{"formula": "orthorhombic NaKS", "sg": "Pnma, No. 62", "xc": "r2SCAN+rVV10", "unit cell volume (12 atoms) [Å³]": 293.8}
{"formula": "tetragonal yttrium oxyiodide (YOI)", "sg": "P4/nmm, No. 129", "xc": "MACE-MPA-0+D3(BJ) (machine-learned potential)", "conventional cell volume (Z = 2) [Å³]": 143.3}
{"formula": "tetragonal AgTmTe2", "sg": "P-42_1m, No. 113", "xc": "r2SCAN+rVV10", "conventional cell volume [Å³]": 227.6, "number of formula units Z": 2}
{"formula": "hexagonal Pb2IrZr6", "sg": "P-62m, No. 189", "xc": "r²SCAN", "cell volume V (9 atoms) [Å³]": 203.2}
{"formula": "tetragonal calcium diazenide (CaN2)", "sg": "I4/mmm, No. 139", "xc": "GGA-PBEsol", "cell volume V [Å³]": 74.34, "number of formula units Z": 2}
{"formula": "inverse Heusler Mn2CoGe", "sg": "F-43m", "xc": "GGA-PBEsol", "remark": "doubtful", "volume of the conventional unit cell [Å³]": 180.4, "number of formula units Z": 4}
{"formula": "HgMg3S2Te2", "sg": "P3m1", "xc": "PET-OMat-S (machine-learned potential)", "volume of the conventional unit cell [Å³]": 470.6, "number of formula units Z": 2}
{"formula": "tetragonal Y2NBi", "sg": "P4/nmm, No. 129", "xc": "HSE12+SOC", "volume of the conventional unit cell (Z = 2) [Å³]": 185.2}
{"formula": "ZrIr2Pt", "sg": "P4/mmm", "xc": "LDA", "volume of the unit cell [Å³]": 60.44, "number of formula units Z": 1}
{"formula": "hexagonal WO3", "sg": "P6/mmm", "xc": "GGA-PBEsol", "unit cell volume [Å³]": 179.7, "number of atoms in the cell": 12}
{"formula": "monoclinic SnGe2Te3", "sg": "Cm, No. 8", "xc": "PET-MAD-S 1.6 (machine-learned potential)", "cell volume (Z = 2) [Å³]": 358.2}
{"formula": "B3 magnesium telluride", "xc": "LDA", "conventional cell volume (Z = 4) [Å³]": 257.9}